Calculated properties

Q: What does r²SCAN+rVV10 give for NbS₂F₂ (P-1, triclinic)?
A: The heat capacity C_v at 50 K is 15.0 J/(mol K), the heat capacity C_v at 100 K is 43.5 J/(mol K), the heat capacity C_v at 200 K is 85.5 J/(mol K), the heat capacity C_v at 298 K is 103.5 J/(mol K), the heat capacity C_v at 600 K is 118.5 J/(mol K) and the heat capacity C_v at 1000 K is 122.5 J/(mol K).